DFT results

## MgO (Fm-3m), Al on Mg's site next to Sc on Mg's site
HSE06 results
net magnetic moment of the defect with charge +2: 0 Bohr magnetons
net magnetic moment of the defect with charge +1: 1 Bohr magnetons

## bixbyite Sc$_2$O$_3$, Zr dopant on a Sc site neighboring a N dopant on an O site
HSE06 results
remark: N_O–Zr_Sc(+5) has rearranged away from the named sites; N_O–Zr_Sc(+5) may not be converged
net magnetic moment of the defect with charge +5: 1 Bohr magnetons